DFT results

We ran r²SCAN on LaCoIr₂Al₄ (space group R-3m, No. 166) (remark: metallic, and in good metals electrons carry most of the heat) and found that its bulk over shear modulus is 1.71, its longitudinal sound speed is 5.06 km/s, its transverse sound speed is 2.90 km/s, its mean sound speed is 3.22 km/s, its Debye temperature is 374 K and its minimum lattice thermal conductivity is 0.92 W/(m K).